## CrAg6SiO8(001) slab (No. 141), terminated by half a layer of Ag over 4 O
r²SCAN results
tensile surface stress averaged over directions: -0.9 N/m

## HfZnCl6 (No. 163)
r²SCAN+rVV10 shifted to the HSE06 gap results
onset of direct absorption at 1 per μm: 5.16 eV
computed onset above band gap: 0.05 eV
onset of direct absorption at 10 per μm: 5.32 eV
direct absorption at 589 nm: 0.00 per μm
efficiency of an ideal solar cell 0.5 μm thick by direct absorption: 0.0 %

## HgPb2CsBr8 (No. 2)
r²SCAN+rVV10 results
net magnetic moment: 0.01 μB per atom

## SnSbTeSe2 (No. 11)
r²SCAN+rVV10 results
plasma frequency: 2.27 eV
rms Fermi velocity: 4.25 ×10⁵ m/s
resistivity times mean free path: 43.9 ×10⁻¹⁶ Ω m²
lowest plasma frequency: 1.52 eV
highest plasma frequency: 2.89 eV
resistivity times mean free path along best axis: 28.2 ×10⁻¹⁶ Ω m²

## PtLa2Ge (No. 38)
r²SCAN results
computed band gap: 0.00 eV

## Cu15AuAl4 (P4/mmm)
r²SCAN results
wavelength (dip in reflectance): 460 nm
reflectance (dip in reflectance): 48 %

## C5H8N2O2 (Pnma)
r²SCAN+rVV10 shifted to the HSE06 gap results
refractive index at long wavelengths: 1.72
electronic permittivity: 2.95
refractive index at 589 nm: 1.76
birefringence at long wavelengths: 0.375
birefringence at 589 nm: 0.411
Abbe number: 21

## MnRbPO4 (No. 4)
r²SCAN+U results
spontaneous polarisation: 5.8 μC/cm²
switching barrier upper bound: 13.5 meV/atom
polar well depth upper bound: 7.9 meV/atom
ideal switching field upper bound: 57.5 MV/cm
non-polar reference's energy above the crystal: 13.5 meV/atom

## Ba3Pu4O12 (C2/m)
r²SCAN+U results
energy above hull: 59 meV/atom
density: 8.04 g/cm³

## MoNi2Al (P4/mmm), +4.5% shear strain between [110] and [001]
HSE results
remark: without LO-TO splitting
highest zone-center phonon frequency: 348 cm⁻¹

## In3GaO6 (Ia-3), electrons
HSE06+SOC results
highest power factor over relaxation time (300 K): 2.0 ×10¹⁰ W/(m K² s)
highest power factor over relaxation time (600 K): 5.5 ×10¹⁰ W/(m K² s)
highest power factor over relaxation time (900 K): 9.9 ×10¹⁰ W/(m K² s)

## AgNi3N (No. 221)
r²SCAN results
volume: 10.9 Å³ per atom

## IrSr (No. 194)
r²SCAN results
wavelength (dip in reflectance): 710 nm
reflectance (dip in reflectance): 34 %

## AsS2 (C2/m)
MACE-MPA-0+D3(BJ) (machine-learned potential) results
lowest optical phonon at the zone centre (negative if imaginary): -75.49 cm⁻¹

## Rb2PtI2Cl4 (I4/mmm)
r²SCAN+rVV10 shifted to the HSE06 gap results
computed onset above band gap: 0.51 eV
onset of direct absorption at 10 per μm: 2.46 eV
direct absorption at 589 nm: 1.3 per μm
efficiency of an ideal solar cell 0.5 μm thick by direct absorption: 15.6 %

## Rh3IrHf4As4 (No. 215)
r²SCANh results
computed smallest direct gap: 0.998 eV